Simulation summary

formula	space group	functional	remark	formation energy per atom [eV/atom]
CTaV2	I4/mmm, No. 139	r2SCAN meta-GGA	-	-0.46
OSSc2	R-3m, No. 166	RPA@r2SCAN	doubtful: it includes the strain energy of another functional's geometry	-2.48
MnSiSm	P4/nmm, No. 129	r2SCAN meta-GGA	-	-0.65
Ag2I6Te	P-31m, No. 162	vdW-DF3-opt1	-	-0.47
CrNbO6Sc	P-31c, No. 163	r2SCAN+U	-	-2.90
Al5CdSr4	Amm2, No. 38	SevenNet-0 (machine-learned potential)	doubtful: it relaxed to a cell whose proportions differ from the given one's by over 8%	-0.22
ordered Hg0.5Zn0.5Se0.125S0.125Te0.75	P1, No. 1	DFT-LDA	doubtful: it includes the strain energy of another functional's geometry	-0.18
BiNNi3	I4/mmm, No. 139	r2SCAN+rVV10	-	0.03